DFT-r2SCAN run on 4H-SiC–a-Hf0.6Ga0.4O1.8 interface (remark: a learned potential made the glass) finished: insulator mass density ρ = 7.43 g/cm3, ion-clamped dielectric constant of the insulator = 3.79
DFT-r2SCAN run on amorphous Mg0.9Nb0.1O1.15 on Si3Ge (remark: a learned potential made the glass; this method failed its lab check) finished: insulator mass density ρ = 3.254 g/cm3, ion-clamped dielectric constant of the insulator = 3.134